First-principles data

[HSE06+BSE] magnesium metasilicate post-perovskite: EB of the lowest-lying direct exciton = 0.588 eV, lowest dipole-allowed exciton energy = 6.450 eV, n at 589 nm including e–h interaction = 1.775; vs observed: MgSiO3 (phase not stated): refractive index 1.65 (at 589 nm)
[HSE06+BSE] MgB2GeO6 (R-3, rhombohedral): EB of the lowest-lying direct exciton = 0.939 eV, lowest dipole-allowed exciton energy = 5.855 eV, n at 589 nm including e–h interaction = 1.881
[HSE06+BSE] MgBaS2O8 (R-3, rhombohedral), (10-10) biaxial strain, ε = +1.2%: EB of the lowest-lying direct exciton = 1.145 eV, lowest dipole-allowed exciton energy = 6.960 eV, n at 589 nm including e–h interaction = 1.705
[HSE06+BSE] lead carbonate (Pmmn, orthorhombic), at 2 GPa: EB of the lowest-lying direct exciton = 0.713 eV, n at 589 nm including e–h interaction = 2.276; vs observed: PbCO3 (cerussite, Pnma) at ambient pressure: refractive index 1.986 (single crystal, at 589 nm, mean of the principal indices)